Ba2Ti5O9 in Pmm2, no. 25 was studied in r2SCAN+U, where its electrons per atom (filled shells, Ba 5p) equals 5.9, its band centre from the valence band top (filled shells, Ba 5p) equals -12.73 eV, its electrons per atom (filled shells, Ti 3d) equals 2.2, its band centre from the valence band top (filled shells, Ti 3d) equals -3.67 eV, its electrons per atom (filled shells, O 2p) equals 5.0 and its band centre from the valence band top (filled shells, O 2p) equals -4.80 eV.
Within r2SCAN+rVV10, RhTeAt in C2/m is found to have an electrons per atom (filled shells, Rh 4d) of 8.3, a band centre from the valence band top (filled shells, Rh 4d) of -2.59 eV, an electrons per atom (filled shells, Te 5s) of 1.8, a band centre from the valence band top (filled shells, Te 5s) of -11.68 eV, an electrons per atom (filled shells, Te 5p) of 4.0 and a band centre from the valence band top (filled shells, Te 5p) of -3.42 eV.
Within r2SCAN+rVV10, NaAgGaCl5 in C2/c, no. 15 is found to have an electrons per atom (filled shells, Ag 4d) of 9.9, a band centre from the valence band top (filled shells, Ag 4d) of -1.38 eV, an electrons per atom (filled shells, Ga 4s) of 0.9, a band centre from the valence band top (filled shells, Ga 4s) of -8.65 eV, an electrons per atom (filled shells, Ga 4p) of 1.5 and an electrons per atom (filled shells, Cl 3p) of 5.5.
Within r2SCAN, LaIn7 in Fm-3m, no. 225 is found to have an electrons per atom (filled shells, La 5d) of 2.5, a band centre from the Fermi level (filled shells, La 5d) of -2.15 eV, an electrons per atom (filled shells, La 4f) of 0.1, a band centre from the Fermi level (filled shells, La 4f) of -1.04 eV, an electrons per atom (filled shells, In 5s) of 1.3 and a band centre from the Fermi level (filled shells, In 5s) of -4.72 eV.
Ba2PtIn2 in C2/m was studied in r2SCAN, where its electrons per atom (filled shells, In 5p) equals 2.5 and its band centre from the Fermi level (filled shells, In 5p) equals -1.83 eV.
Ca2ZrVO6 in P2_1/c, no. 14 was studied in r2SCAN+U, where its electrons per atom (filled shells, Zr 4d) equals 1.9, its band centre from the valence band top (filled shells, Zr 4d) equals -4.38 eV, its electrons per atom (filled shells, V 3d) equals 2.9, its band centre from the valence band top (filled shells, V 3d) equals -3.66 eV, its electrons per atom (filled shells, O 2p) equals 5.1 and its band centre from the valence band top (filled shells, O 2p) equals -3.39 eV.
Within r2SCAN+rVV10, Ca8As5Se in I-4, no. 82 is found to have an electrons per atom (filled shells, As 4s) of 1.8, a band centre from the Fermi level (filled shells, As 4s) of -9.33 eV, an electrons per atom (filled shells, As 4p) of 4.9, a band centre from the Fermi level (filled shells, As 4p) of -1.17 eV, an electrons per atom (filled shells, Se 4p) of 5.4 and a band centre from the Fermi level (filled shells, Se 4p) of -2.83 eV.
SrLaMnTiO6 in P2/c, no. 13 was studied in r2SCAN+U, where its electrons per atom (filled shells, Ti 3d) equals 1.9, its band centre from the Fermi level (filled shells, Ti 3d) equals -5.22 eV, its electrons per atom (filled shells, O 2p) equals 5.0 and its band centre from the Fermi level (filled shells, O 2p) equals -4.19 eV.
Within r2SCAN, Ta6Mn5Co in Immm, no. 71 is found to have an electrons per atom (filled shells, Ta 5d) of 4.0, a band centre from the Fermi level (filled shells, Ta 5d) of -2.90 eV, an electrons per atom (filled shells, Mn 3d) of 6.0, a band centre from the Fermi level (filled shells, Mn 3d) of -1.98 eV, an electrons per atom (filled shells, Co 3d) of 7.7 and a band centre from the Fermi level (filled shells, Co 3d) of -2.88 eV.
Within r2SCAN+rVV10, NaHf2Te4 in P2/m, no. 10 is found to have an electrons per atom (filled shells, Hf 5d) of 2.9, an electrons per atom (filled shells, Te 5s) of 1.8, a band centre from the Fermi level (filled shells, Te 5s) of -11.86 eV, an electrons per atom (filled shells, Te 5p) of 4.5 and a band centre from the Fermi level (filled shells, Te 5p) of -3.46 eV.
C6H8CuIN2 in P2_1/c, no. 14 was studied in r2SCAN+rVV10, where its electrons per atom (filled shells, C 2p) equals 2.6, its band centre from the valence band top (filled shells, C 2p) equals -6.59 eV, its electrons per atom (filled shells, I 5p) equals 5.5 and its band centre from the valence band top (filled shells, I 5p) equals -3.10 eV.
GdVO3 in P-1 was studied in r2SCAN+U, where its electrons per atom (filled shells, Gd 5d) equals 1.2, its band centre from the valence band top (filled shells, Gd 5d) equals -4.60 eV, its electrons per atom (filled shells, Gd 4f) equals 7.1, its band centre from the valence band top (filled shells, Gd 4f) equals -4.17 eV, its electrons per atom (filled shells, V 3d) equals 3.1 and its band centre from the valence band top (filled shells, V 3d) equals -2.32 eV.